First-principles data

PBE run on SnSi₃Ge₄ (No. 121) finished: volume of the unit cell = 757.1 Å³, number of formula units Z = 4
HSE06 run on K₂BaSnTe₄ (potassium barium tin telluride) (No. 121) finished: volume of the unit cell (Z = 2) = 614.4 Å³
r²SCAN run on Ca₅Rh₉Si₄ (calcium rhodium silicide) (No. 187) finished: volume of the unit cell = 302.4 Å³, number of formula units Z = 1, volume per atom = 16.80 Å³
r²SCAN run on TlAlSCl₂ (No. 62) finished: volume of the unit cell (20 atoms) = 547.4 Å³
r²SCAN run on carrollite (copper cobalt sulfide) finished: volume of the unit cell (Z = 8) = 837.8 Å³
PW91 run on geikielite (magnesium titanate) (No. 148) finished: volume of the unit cell (hexagonal axes, Z = 6) = 314.8 Å³
r²SCAN run on LiPbZrVO₆ (No. 146) finished: volume of the unit cell (hexagonal axes, 30 atoms) = 362.4 Å³, volume per atom = 12.08 Å³
r²SCAN run on manganese aluminum germanide (No. 62) finished: volume of the unit cell = 153.9 Å³, number of formula units Z = 4
PBEsol run on Pb₂HgTe₃ (lead mercury telluride) (No. 164) finished: volume of the unit cell = 187.5 Å³, number of formula units Z = 1
PET-OMat-S (machine-learned potential) run on MgMn₆SnGe₅ (magnesium manganese tin germanide) (No. 187) finished: volume of the unit cell (13 atoms) = 192.4 Å³
r²SCAN run on CuRhTeO₆ (No. 163) finished: volume of the unit cell = 195.5 Å³, number of atoms in the cell = 18, volume per atom = 10.86 Å³
r²SCAN run on intermetallic TiFe (No. 221) finished: volume of the unit cell (Z = 1) = 25.44 Å³
SevenNet-l3i5 (machine-learned potential) run on Sc₃InAlN₅ (scandium indium aluminum nitride) (No. 107) finished: volume of the unit cell = 226.6 Å³, number of formula units Z = 2, volume per atom = 11.33 Å³
rVV10 run on In2Ga2SeS2Te (Cm) finished: volume of the unit cell (16 atoms) = 446.4 Å³
PBEsol run on intermetallic MgZn₃ (No. 221) finished: volume of the unit cell = 62.16 Å³, number of formula units Z = 1
MACE-MPA-0 (machine-learned potential) run on intermetallic PtIrCu₂Al₆ (No. 156) finished: volume of the unit cell (10 atoms) = 154.6 Å³, volume per atom = 15.46 Å³
r²SCAN run on Al₂Ga₂NAs₃ (No. 8) finished: volume of the unit cell = 307.5 Å³, number of formula units Z = 2, volume per atom = 19.22 Å³
r²SCAN run on intermetallic RhCu₂Al₇ (No. 128) finished: volume of the unit cell = 599.2 Å³, number of formula units Z = 4
PW91 run on cubic barium fluoride finished: volume of the unit cell (Z = 4) = 244.6 Å³, volume per atom = 20.38 Å³
rev-vdW-DF2 run on BiTcO₅ (bismuth technetium oxide) (No. 2) finished: volume of the unit cell (Z = 4) = 505.7 Å³, volume per atom = 18.06 Å³
r2SCAN+rVV10 run on CsLi₃S₂ (cesium lithium sulfide) (No. 12) finished: volume of the unit cell (24 atoms) = 516.0 Å³
r²SCAN run on CdMg₄Se₃Te₂ (No. 8) finished: volume of the unit cell = 588.1 Å³, number of atoms in the cell = 20
r²SCAN run on Mg₂ScRuO₆ (magnesium scandium ruthenium oxide) (No. 5) finished: volume of the unit cell = 430.4 Å³, number of atoms in the cell = 40, volume per atom = 10.76 Å³
vdW-DF3-opt2 run on tetragonal silver gallium sulfide finished: volume of the unit cell (Z = 4) = 344.8 Å³
TM run on Mo2N (P-31m) finished: volume of the unit cell (Z = 3) = 109.6 Å³, volume per atom = 12.18 Å³
HSE06 run on Ba2Mn2FeCoP4 (C222) finished: volume of the unit cell (Z = 2) = 353.5 Å³, volume per atom = 17.67 Å³
HSE06 run on intermetallic Hf₂Ag₅Au₃ (No. 38) finished: volume of the unit cell = 367.4 Å³, number of formula units Z = 2, volume per atom = 18.37 Å³
r²SCAN run on ZrNb₃C₃ (zirconium niobium carbide) (No. 160) finished: volume of the unit cell (hexagonal axes, 21 atoms) = 273.2 Å³, volume per atom = 13.01 Å³
WC run on CsKPdH₆ (cesium potassium palladium hydride) (No. 216) finished: volume of the unit cell (Z = 4) = 627.2 Å³
PBEsol run on MgCuAgTiS₄ (No. 82) finished: volume of the unit cell (Z = 2) = 328.6 Å³
LAK run on TaWTi₂C₄ (tantalum tungsten titanium carbide) (No. 25) finished: volume of the unit cell = 89.11 Å³, number of formula units Z = 1
MACE-MPA-0 (machine-learned potential) run on intermetallic Ni₃Au₂Ag₃Sn₄ (No. 10) (remark: doubtful: it relaxed to a cell whose proportions differ from the given one's by over 8%) finished: volume of the unit cell = 214.2 Å³, number of atoms in the cell = 12